Simulation summary

r²SCAN predicts that Ta2InSe2S2 [Imm2] has a cell volume (Z = 2) of 323.5 Å³ and a volume per atom of 23.11 Å³.
DFT-LDA gives Cs₄OBrI [I4mm] a cell volume (14 atoms) of 554.7 Å³ and a volume per atom of 39.62 Å³.
r²SCAN predicts that Rh7In [Fm-3m] has a cell volume of 459.2 Å³, a number of formula units Z of 4 and a volume per atom of 14.35 Å³.
GGA-PBE gives YNbO4 [Pmc21] a cell volume of 149.8 Å³ and a number of atoms in the cell of 12.
GGA-PBEsol gives CrTi₃Ge₈ [C222] a cell volume of 361.2 Å³ and a number of atoms in the cell of 24.
r²SCAN predicts that Be₂Mn₂CsAs₃ [P4mm] has a cell volume of 169.3 Å³ and a number of atoms in the cell of 8.
r²SCAN predicts that Tm4B6O15 [C2/c] has a cell volume (100 atoms) of 919.0 Å³ and a volume per atom of 9.190 Å³.
GGA-PBEsol predicts that FeSi-type CoSi has a cell volume (8 atoms) of 84.40 Å³.
HSE predicts that Ga₂SbAs [Cmmm] (remark: doubtful: two programs disagree under PBEsol) has a cell volume of 436.0 Å³ and a number of formula units Z of 4.
HSE gives LiNaS [P4₂/mmc] a cell volume of 118.1 Å³ and a number of formula units Z of 2.
DFT-LDA gives B₂NP [P6̄m2] a cell volume of 47.53 Å³ and a number of formula units Z of 1.
GGA-PBEsol predicts that CoIrTi₄ [P4/mmm] has a cell volume of 85.88 Å³, a number of formula units Z of 1 and a volume per atom of 14.31 Å³.
GGA-PBEsol gives Al₄CoIr₂ [R3̄m] a cell volume (hexagonal axes) of 298.5 Å³ and a number of formula units Z of 3.
PET-OMat-S+D3(BJ) (machine-learned potential) predicts that Mg₂BaSb₂ [P3̄m1] has a cell volume of 158.5 Å³ and a number of atoms in the cell of 5.
r²SCAN predicts that Al₅Ir₂Ni₅GeSi₂ [R3m] has a cell volume (hexagonal axes, Z = 3) of 573.3 Å³ and a volume per atom of 12.74 Å³.
r²SCAN predicts that Hf₅Ga₂N₃ [R3̄m] has a cell volume (hexagonal axes) of 438.0 Å³ and a number of atoms in the cell of 30.